First-principles data

At the DFT-r2SCAN level, triclinic Ca13Ir2 (space group No. 2) shows a hull distance of 17 meV per atom, a cohesive energy (E_coh) of 2.93 eV atom⁻¹, a density of states at the Fermi level of 0.77 per eV per atom, a band value of the electronic specific heat coefficient of 27.3 mJ/(mol K²), a crystal density of 2.61 g/cm³ and a SOC-corrected formation energy of -0.156 eV atom⁻¹.
According to DFT-r2SCAN, monoclinic Sc2CuZn2 (space group No. 12) has a hull distance of 76 meV per atom, a cohesive energy (E_coh) of 3.27 eV atom⁻¹, a density of states at the Fermi level of 0.71 per eV per atom, a band value of the electronic specific heat coefficient of 8.30 mJ/(mol K²) and a crystal density of 5.39 g/cm³.
At the r2SCAN, quasi-harmonic to first order, at constant pressure, with the electrons' part, if any level, trigonal Ir3Si2 (space group No. 164) shows a heat capacity at constant pressure at 300 K (r2SCAN) of 113.0 J/(mol K).
At the r2SCAN+rVV10 level, La3YSb3 (space group C2) shows a hull distance of 28 meV per atom, a cohesive energy (E_coh) of 4.92 eV atom⁻¹, a density of states at the Fermi level of 1.09 per eV per atom, a band value of the electronic specific heat coefficient of 18.06 mJ/(mol K²), a crystal density of 6.65 g/cm³ and a SOC-corrected formation energy of -1.293 eV atom⁻¹.
According to DFT-r2SCAN, orthorhombic V3RuRh2 (space group No. 65) has a hull distance of 72 meV per atom, a cohesive energy (E_coh) of 5.53 eV atom⁻¹, a density of states at the Fermi level of 0.87 per eV per atom, a band value of the electronic specific heat coefficient of 12.30 mJ/(mol K²) and a crystal density of 9.37 g/cm³.
According to PBEsol+DMFT, cubic ordered Hf0.5Zr0.5Mo (space group No. 225) has a γ of 10.094 mJ/(mol K²).
At the DFT-r2SCAN level, trigonal AgAuF6 (space group No. 149) shows a vibrational contribution to the entropy at 50 K of 34.4 J/(mol K), a vibrational contribution to the entropy at 100 K of 84.8 J/(mol K), a vibrational contribution to the entropy at 200 K of 171.2 J/(mol K), a vibrational contribution to the entropy at 298 K of 235.2 J/(mol K), a vibrational contribution to the entropy at 600 K of 363.2 J/(mol K) and a vibrational contribution to the entropy at 1000 K of 462.4 J/(mol K).
At the DFT-r2SCAN level, Rh5IrS8 (space group F-43m) shows a hull distance of 85 meV per atom, a cohesive energy (E_coh) of 4.65 eV atom⁻¹, a density of states at the Fermi level of 0.41 per eV per atom, a band value of the electronic specific heat coefficient of 13.6 mJ/(mol K²), a crystal density of 6.80 g/cm³ and a SOC-corrected formation energy of -0.512 eV atom⁻¹.
According to DFT-r2SCAN, orthorhombic SrCoGe2 (space group No. 63) has a hull distance of 61 meV per atom, a cohesive energy (E_coh) of 3.95 eV atom⁻¹, a density of states at the Fermi level of 0.51 per eV per atom, a band value of the electronic specific heat coefficient of 4.84 mJ/(mol K²) and a crystal density of 6.15 g/cm³.
At the PBEsol+DMFT level, K2TiH5 (space group P4/mmm) shows a γ of 25.344 mJ/(mol K²).
At the DFT-r2SCAN level, LaMg2Al9 (space group R-3m) shows a hull distance of 22 meV per atom, a cohesive energy (E_coh) of 3.45 eV atom⁻¹, a density of states at the Fermi level of 0.46 per eV per atom, a band value of the electronic specific heat coefficient of 13.1 mJ/(mol K²) and a crystal density of 3.11 g/cm³.
At the PBEsol+DMFT level, orthorhombic TiAg (space group No. 51) (biaxially strained by -2.4% in the (010) plane) shows a γ of 15.878 mJ/(mol K²).
At the DFT-r2SCAN level, Y6VO12 (space group R-3) shows a hull distance of 99 meV per atom, a cohesive energy (E_coh) of 6.83 eV atom⁻¹, a density of states at the Fermi level of 0.45 per eV per atom, a band value of the electronic specific heat coefficient of 20.1 mJ/(mol K²) and a crystal density of 5.17 g/cm³.
According to DFT-r2SCAN, orthorhombic La5Y3O12 (space group No. 24) has a vibrational contribution to the entropy at 50 K of 32 J/(mol K), a vibrational contribution to the entropy at 100 K of 118 J/(mol K), a vibrational contribution to the entropy at 200 K of 312 J/(mol K), a vibrational contribution to the entropy at 298 K of 468 J/(mol K), a vibrational contribution to the entropy at 600 K of 788 J/(mol K) and a vibrational contribution to the entropy at 1000 K of 1034 J/(mol K).
According to DFT-r2SCAN, hexagonal SrZnSi (space group No. 187) has a hull distance of 24 meV per atom, a cohesive energy (E_coh) of 3.14 eV atom⁻¹, a density of states at the Fermi level of 0.35 per eV per atom, a band value of the electronic specific heat coefficient of 2.49 mJ/(mol K²) and a crystal density of 4.19 g/cm³. In experiments on SrZnSi (Ni2In type, P63/mmc), the density is 4.13 g/cm³ (direct density measurement).
According to PBEsol+DMFT, A15 V3Si (space group No. 223) (uniaxial strain ε = +0.8% along [111]) has a γ of 24.404 mJ/(mol K²). Measurements on unstrained V3Si (A15, Pm-3n) find a Sommerfeld coefficient of 58 mJ/(mol K²) (non-transforming cubic sample, normal state in 18-19 T field, low-temperature specific heat).
According to DFT-r2SCAN, orthorhombic La2Pd3In5 (space group No. 36) has a hull distance of 4 meV per atom, a cohesive energy (E_coh) of 3.97 eV atom⁻¹, a density of states at the Fermi level of 0.54 per eV per atom, a band value of the electronic specific heat coefficient of 12.8 mJ/(mol K²) and a crystal density of 8.48 g/cm³.
At the PBEsol+DMFT level, monoclinic Ti3Co3Pt2Al2 (space group No. 12) shows a γ of 48.56 mJ/(mol K²).
According to PBEsol+DMFT, tetragonal TiZrW2Si2 (space group No. 107) has a γ of 7.254 mJ/(mol K²).
According to DFT-r2SCAN, orthorhombic CaFe6Al6 (space group No. 71) has a hull distance of 31 meV per atom, a cohesive energy (E_coh) of 4.21 eV atom⁻¹, a density of states at the Fermi level of 0.45 per eV per atom, a band value of the electronic specific heat coefficient of 13.8 mJ/(mol K²) and a crystal density of 4.83 g/cm³.
According to PBEsol+DMFT, orthorhombic Mo (space group No. 70) has a γ of 1.796 mJ/(mol K²). As measured, Mo (β) has a Sommerfeld coefficient of 1.83 mJ/(mol K²).
According to DFT-r2SCAN, hexagonal MgCrN2 (space group No. 194) has a vibrational contribution to the entropy at 50 K of 0.4 J/(mol K), a vibrational contribution to the entropy at 100 K of 4.0 J/(mol K), a vibrational contribution to the entropy at 200 K of 22.4 J/(mol K), a vibrational contribution to the entropy at 298 K of 44.4 J/(mol K), a vibrational contribution to the entropy at 600 K of 99.6 J/(mol K) and a vibrational contribution to the entropy at 1000 K of 147.2 J/(mol K).
At the PBEsol+DMFT level, 1T-NbSe2 (shear strain of +4.5% between the [0001] and [11-20] directions) shows a γ of 4.707 mJ/(mol K²). As measured, unstrained NbSe2 (P63/mmc) has a Sommerfeld coefficient of 20.49 mJ/(mol K²).
At the PBEsol+DMFT level, rhombohedral Cr2AlC (space group No. 160) shows a γ of 9.088 mJ/(mol K²). When Cr2AlC (MAX phase, P63/mmc) is measured, the Sommerfeld coefficient is 16.2 mJ/(mol K²) (low-temperature heat capacity).